- NiAs-type CrAs: WC (remark: other calculations of this phase find no net moment) net magnetic moment 2.27 μB/formula unit
- Ba4Cu3FeO8 in P42/mmc: r2SCAN+U net magnetic moment 0.00 μB/formula unit
- KBaAu2Sb2 in P-3m1: r2SCAN+rVV10 net magnetic moment 0.00 μB/formula unit
- Fe6Co6NiPt in Amm2: GGA-PBEsol (remark: another spin order may be lower) net magnetic moment 25.45 μB/formula unit
- Zn2P2S6 in C2/m: optB86b-vdW net magnetic moment 0.00 μB/formula unit
- Li2Zn4O5 in Pnnm: r²SCAN net magnetic moment 0.00 μB/formula unit
- Zn2Mn3O8 in C2/m: PBE+U net magnetic moment 9.00 μB/formula unit
- CoPdGa2 in P4/mmm: r²SCAN net magnetic moment 1.0 μB/formula unit
- Li2Pd4As in P4/mmm: r²SCAN net magnetic moment 0.00 μB/formula unit
- CuC3N4H5S in P21/c: r2SCAN+rVV10 net magnetic moment 0.00 μB/formula unit
- V2Sn3S6Se4 in P3m1: LDA (remark: another spin order may be lower) net magnetic moment 2.08 μB/formula unit
- MoSe3 in P2: r2SCAN+rVV10 net magnetic moment 0.00 μB/formula unit
- Na6InSn2 in Cmcm: r²SCAN net magnetic moment 0.00 μB/formula unit
- CsK4I5 in Pmma: r²SCAN net magnetic moment 0.00 μB/formula unit
- Hf11N15 in C2/m: r²SCAN (remark: the magnetic order is undecided) net magnetic moment 1.00 μB/formula unit
- Mg2MnSe3 in Imm2: r²SCAN (remark: not the ground state) net magnetic moment 5.00 μB/formula unit